## LiB13C2 (space group Imma), C vacancy
r2SCAN with HSE06 band edges results
zero-phonon transition energy for hole capture by the q = -2 defect: 1.98 eV
dFC (hole capture, initial charge state -2): 0.59 eV
avg. phonon energy (h⁺ capture at q = -2): 81 meV
lower bound to the Huang-Rhys S factor for hole capture at a centre in charge state -2: 7.3
Eem (radiative h⁺ capture, initial charge -2): 1.39 eV

## Ti₂O(PO₄)₂ (space group P-1), nitrogen substitutional on oxygen, Wyckoff position 2i (0.1, 0.24, 0.21)
r2SCAN with HSE06 band edges results
zero-phonon line for electron capture in charge state 0: 2.67 eV
Franck-Condon shift dFC for capture of an electron by a center of charge 0: 1.25 eV
average phonon energy for electron capture in charge state 0: 85 meV
lower-bound estimate of the Huang–Rhys parameter S for electron trapping in charge state 0: 14.7
classical nonradiative multiphonon (NMP) barrier for electron capture in charge state 0: 0.40 eV
emission maximum assuming radiative electron capture by a center of charge 0: 1.42 eV